We ran r²SCAN on bismuth copper oxysulfide [C2221, No. 20] and found that its spontaneous electric polarisation (Ps) is 0.0 μC/cm².